## K$_{2}$Zn(SO$_{4}$)$_{2}$ in #14
DFT-r2SCAN results
unit cell volume: 757.6 Å³
number of formula units Z: 4

## LaErPdTe$_{3}$ in #11
r²SCAN+rVV10 results
unit cell volume: 343.7 Å³
number of atoms in the cell: 12

## Ba$_{2}$YO$_{3}$Cl in #129
DFT-r2SCAN results
unit cell volume (Z = 2): 287.1 Å³

## CaTaSbO$_{6}$ in #149
DFT-r2SCAN results
unit cell volume: 120.5 Å³
number of formula units Z: 1